First-principles data

Task: estimate the PET-OMat (a learned potential that was trained on PBE), at its own relaxed structure and not DFT's result for B2 RhGa (Pm-3m).
Answer: unit cell volume 28.06 Å³, number of formula units Z 1 and volume per atom 14.03 Å³

Task: estimate the DFT-r2SCAN result for LiNiSn (P6_3/mmc).
Answer: unit-cell volume 90.90 Å³ and number of atoms in the cell 6

Task: estimate the r²SCAN+rVV10 result for BaVTeO6 (P-31c).
Answer: unit cell volume 264.4 Å³, number of formula units Z 2 and volume per atom 14.69 Å³

Task: estimate the HISS result for VCo4Al3 (P4/mmm) (remark: doubtful: the cell isn't fully relaxed).
Answer: unit cell volume (Z = 1) 95.35 Å³

Task: estimate the PET-OMat-S (machine-learned potential) result for MgLu2S3 (P-3m1).
Answer: unit cell volume (6 atoms) 114.4 Å³

Task: estimate the r²SCAN+rVV10 result for BiHgN (P-1).
Answer: unit cell volume 361.2 Å³, number of atoms in the cell 12 and volume per atom 30.10 Å³

Q: What does DFT-r2SCAN give for NiCo2FeSe6 (R3)?
A: The unit cell volume (hexagonal axes) is 511.5 Å³ and the number of formula units Z is 3.

Task: estimate the r²SCAN+rVV10 result for Sr3Ag6Sn5 (Immm).
Answer: cell volume 674.5 Å³ and number of atoms in the cell 28

Q: What does PET-OMat-S (machine-learned potential) give for Co3Sn3Si (Cm)?
A: The unit cell volume (14 atoms) is 238.3 Å³.

Task: estimate the SevenNet-0 (machine-learned potential) result for Ta2V4CN2 (C2).
Answer: conventional cell volume (Z = 2) 213.9 Å³

Q: What does DFT-PBEsol give for AgBiO2 (R-3m)?
A: The volume of the conventional unit cell (hexagonal axes, Z = 3) is 217.7 Å³ and the volume per atom is 18.14 Å³.

Q: What does DFT-PBE give for CuNiSe2 (P3m1)?
A: The unit cell volume is 79.50 Å³, the number of formula units Z is 1 and the volume per atom is 19.88 Å³.

Q: What does WC give for rutile tin dioxide?
A: The volume of the conventional unit cell (Z = 2) is 75.50 Å³.

Q: What does GFN1-xTB (tight binding) give for RuNi3Si8 (Cmmm)?
A: The conventional cell volume is 365.0 Å³ and the number of formula units Z is 2.

Task: estimate the DFT-HSE06 result for Hg27S26Cl (F-43m).
Answer: unit cell volume (216 atoms) 5683 Å³

Task: estimate the DFT-r2SCAN result for Sr2AlGeP (P21/m).
Answer: unit cell volume (Z = 2) 287.8 Å³

Q: What does DFT-r2SCAN give for Gd2TeS2 (Immm)?
A: The volume of the unit cell is 313.7 Å³ and the number of formula units Z is 2.

Task: estimate the DFT-PBE result for TaW2MoP4 (Pmm2).
Answer: unit cell volume 119.3 Å³, number of atoms in the cell 8 and volume per atom 14.92 Å³

Q: What does DFT-r2SCAN give for YMgRhAu (F-43m)?
A: The unit cell volume (16 atoms) is 304.6 Å³ and the volume per atom is 19.04 Å³.

Task: estimate the PET-OMat-S (machine-learned potential) result for TiRu2Al (P4/mmm).
Answer: volume of the unit cell 56.45 Å³ and number of atoms in the cell 4

Q: What does DFT-PBEsol give for Ti3NbAl2Ru6 (C2/m)?
A: The conventional cell volume (24 atoms) is 336.9 Å³ and the volume per atom is 14.04 Å³.

Q: What does DFT-r2SCAN give for LiPd2Ag2 (R-3m)?
A: The volume of the unit cell (hexagonal axes, Z = 3) is 231.2 Å³.

Task: estimate the DFT-PBEsol result for HfZrTi2O8 (P2).
Answer: unit cell volume 152.0 Å³, number of formula units Z 1 and volume per atom 12.67 Å³

Task: estimate the DFT-r2SCAN result for CsMnF4 (P4/n).
Answer: unit-cell volume (Z = 4) 400.8 Å³

Q: What does DFT-r2SCAN give for Ba3MoO5 (I4/mcm)?
A: The volume of the conventional unit cell (36 atoms) is 652.7 Å³ and the volume per atom is 18.13 Å³.

Q: What does r²SCAN+D3(BJ) give for diphosphorus triselenide (P2Se3) (P2_1/c)?
A: The unit cell volume is 503.9 Å³ and the number of formula units Z is 4.

Q: What does DFT-HSE06 give for ScPb2BiO6 (P2_1/c)?
A: The conventional cell volume is 278.9 Å³, the number of formula units Z is 2 and the volume per atom is 13.95 Å³.

Q: What does r²SCAN+SOC give for BaAg2ZnGe (Imm2)?
A: The unit-cell volume is 231.6 Å³ and the number of formula units Z is 2.

Task: estimate the DFT-HSE06 result for LaAg3S3 (R-3).
Answer: cell volume (hexagonal axes) 971.0 Å³ and number of formula units Z 6

Task: estimate the DFT-HSE06 result for W3As2O12 (P2_1/c).
Answer: cell volume V 1013 Å³, number of formula units Z 4 and volume per atom 14.90 Å³

Task: estimate the rev-vdW-DF2 result for CaSn2ZnSe4 (P4mm).
Answer: cell volume (8 atoms) 207.1 Å³ and volume per atom 25.89 Å³

Task: estimate the DFT-PBE result for BiScSb2Se2Te4 (Pm).
Answer: conventional cell volume (10 atoms) 333.8 Å³